phonons alone in r²SCAN, at 300 K run on tetragonal Zr₂BeSi₂As₂ (P4̄m2), spin-orbit: if heavy finished: phonon-limited electrical resistivity at 300 K (r2SCAN, including any spin-orbit correction) = 20.95 μΩ-cm, electron mean free path λ at 300 K (r2SCAN, with any SOC correction) = 26.8 nm